Simulation summary

Formula; Space group; Functional; Compression modulus [GPa]; measured
triclinic Cd3Ru2O9; P-1; r2SCAN; 75; -
Nb; Im-3m; BEEF-vdW; 168; bulk modulus = 163.78 GPa (298 K)